First-principles data

Compound	Space group	Functional	Result
tetragonal SrRh<sub>2</sub>Al<sub>2</sub>	P4/nmm	r2SCAN	Im ε<sub>inter</sub> at ħω = 3 eV 9.3; Im ε<sub>inter</sub> at ħω = 5 eV 3.8
hexagonal CaLaGa	P6<sub>3</sub>/mmc	r2SCAN	Im ε<sub>inter</sub> at ħω = 0.5 eV 29; Im ε<sub>inter</sub> at ħω = 0.75 eV 24; Im ε<sub>inter</sub> at ħω = 1 eV 23; Im ε<sub>inter</sub> at ħω = 1.25 eV 30; Im ε<sub>inter</sub> at ħω = 1.5 eV 34; Im ε<sub>inter</sub> at ħω = 2 eV 23
Ag4AuZn10	C2/m	r2SCAN	Im ε<sub>inter</sub> at ħω = 0.5 eV 53; Im ε<sub>inter</sub> at ħω = 0.75 eV 28; Im ε<sub>inter</sub> at ħω = 1 eV 32; Im ε<sub>inter</sub> at ħω = 1.25 eV 32; Im ε<sub>inter</sub> at ħω = 1.5 eV 23; Im ε<sub>inter</sub> at ħω = 2 eV 8.8
hexagonal TmPdZn	P-62m	r2SCAN	Im ε<sub>inter</sub> at ħω = 3 eV 10; Im ε<sub>inter</sub> at ħω = 5 eV 5.5